HSE predicts that ErMn₂O₅ (Pbam) has a conventional cell volume (32 atoms) of 341.4 Å³ and a volume per atom of 10.67 Å³.

GGA-PBEsol gives Ba₃In (P6₃/m) a conventional cell volume (Z = 2) of 353.5 Å³.

r²SCAN gives Gd5Rh3 (P63/mcm) a conventional cell volume of 381.3 Å³ and a number of atoms in the cell of 16.

PET-MAD-S 1.6 (machine-learned potential) gives Cs₂NaSbCl₆ double perovskite a conventional cell volume of 1254 Å³ and a number of formula units Z of 4.

SevenNet-l3i5 (machine-learned potential) predicts that InGaO3 (C2/m) has a conventional cell volume (Z = 4) of 240.3 Å³.

MACE-MPA-0 (machine-learned potential) gives Na₂TlInBr₄ (P2/m) a conventional cell volume of 265.4 Å³, a number of formula units Z of 1 and a volume per atom of 33.18 Å³.

GGA-PBEsol gives Cs2PbMgBr6 (P4/mmm) a conventional cell volume of 358.4 Å³ and a number of atoms in the cell of 10.

r²SCAN predicts that Pt4Ge (Cmmm) has a conventional cell volume (10 atoms) of 161.0 Å³.